Calculations on an antimony antisite on the barium site in orthorhombic BaSbO(BO$_{3}$) (Pnma) (at the chemical potential limit most favorable to the defect) with r²SCAN with HSE06 band edges yield a formation energy with Fermi level in mid gap of 0.77 eV.

With r²SCAN with HSE06 band edges, we obtain for Sr vacancy in Sr2V2O7 (C2/m) (in the growth that favours it most) a formation energy with Fermi level in mid gap of 2.24 eV.

With r²SCAN with HSE06 band edges, we obtain for interstitial Ir in AgIr(SO4)2 (C2/m) (in the growth that favours it most) (remark: further charges may be stable) a formation energy with Fermi level in mid gap of 4.24 eV.

Calculations on interstitial H in CaAgSbTe3 (P21/m) (in the growth that favours it most) with r²SCAN+rVV10 with HSE06 band edges yield a formation energy with Fermi level in mid gap of 1.62 eV.

Calculations on a silicon substitutional on aluminum in tetragonal AgZn$_{2}$AlS$_{4}$ (I-42m) (at the chemical potential limit most favorable to the defect) with r²SCAN with HSE06 band edges yield a formation energy with Fermi level in mid gap of 0.42 eV.

Calculations on Si vacancy in Sr3Si2As4 (C2/c) (in the growth that favours it most) with r²SCAN+rVV10 with HSE06 band edges (remark: further charges may be stable) yield a formation energy with Fermi level in mid gap of 1.86 eV.

With r²SCAN with HSE06 band edges, we obtain for an indium vacancy in orthorhombic YMgInS$_{4}$ (Imma) (at the chemical potential limit most favorable to the defect) a formation energy with Fermi level in mid gap of 1.88 eV.

With r²SCAN with HSE06 band edges, we obtain for an oxygen substitutional on sulfur in monoclinic KTaS$_{5}$ (P2$_{1}$/c) (4e site, x = 0.2, y = 0.22, z = 0.81, in the growth limit that most favours the defect) a formation energy with Fermi level in mid gap of 1.48 eV.